Computed values

## monoclinic Mg8In2Sb (space group C2/m)
DFT-r2SCAN results
number of electrons in occupied 5p states per Sb atom: 4.6
mean energy of the filled antimony 5p states measured from the Fermi level: -3.45 eV

## orthorhombic SrCu2Si (space group Cmcm)
DFT-r2SCAN results
imaginary dielectric function ε2 (interband only) at 3 eV: 8.2
imaginary dielectric function ε2 (interband only) at 5 eV: 5.8

## orthorhombic Rb2PtTe2 (space group Immm)
r2SCAN and r2SCAN+rVV10 results
highest longitudinal-optic (LO) polar mode frequency: 185 cm-1

## tetragonal ordered BeSn0.5Ge0.5P2 (space group I-4)
DFT-r2SCAN results
wavenumber shift per unit pressure of the highest-lying mode: 12.6 cm-1/GPa
Grüneisen parameter γi of the highest-wavenumber mode: 1.78
smallest Gruneisen parameter of phonon modes at 50 cm-1 and above: -0.5
B: 84 GPa